Calculated properties

ReCl6 [R-3, #148]
functional: r²SCAN+rVV10
real part of the dielectric function at 633 nm: 7.8
imaginary part of the dielectric constant at a wavelength of 633 nm: 8.7

Nb6C2N [P-3m1, #164]
functional: r2SCAN meta-GGA
real part of the dielectric function at 633 nm: 4.1
imaginary part of the dielectric constant at a wavelength of 633 nm: 25

YScHf2As4 [P2/m]
functional: r2SCAN meta-GGA
real part of the dielectric function at 633 nm: 6.2
imaginary part of the dielectric constant at a wavelength of 633 nm: 8.3

La8Ga2Sn [C2/m]
functional: r2SCAN meta-GGA
real part of the dielectric function at 633 nm: -7.2
imaginary part of the dielectric constant at a wavelength of 633 nm: 24

Ca5Ge4 [C2/m]
functional: r2SCAN meta-GGA
real part of the dielectric function at 633 nm: 14
imaginary part of the dielectric constant at a wavelength of 633 nm: 13

MnCrS4 [P2/m, #10]
functional: r²SCAN+rVV10
real part of the dielectric function at 633 nm: 7.2
imaginary part of the dielectric constant at a wavelength of 633 nm: 7.8

Y2Pt3CuGe4 [P-4m2, #115]
functional: r2SCAN meta-GGA
real part of the dielectric function at 633 nm: -4.0
imaginary part of the dielectric constant at a wavelength of 633 nm: 12

Zr8In2C3N3 [P-3m1, #164]
functional: r2SCAN meta-GGA
real part of the dielectric function at 633 nm: 0.43
imaginary part of the dielectric constant at a wavelength of 633 nm: 21